DFT results

sodalite-type Li4Be3As3O12Cl by DFT-r2SCAN => vibrational contribution to the free energy at 50 K 87 meV/atom, vibrational contribution to the free energy at 100 K 86 meV/atom, vibrational contribution to the free energy at 200 K 79 meV/atom, vibrational contribution to the free energy at 298 K 67 meV/atom, vibrational contribution to the free energy at 600 K -3 meV/atom, vibrational contribution to the free energy at 1000 K -148 meV/atom
orthorhombic PdGe4 in Ccce, orthorhombic by DFT-r2SCAN => density of states at the Fermi energy 0.28 per eV per atom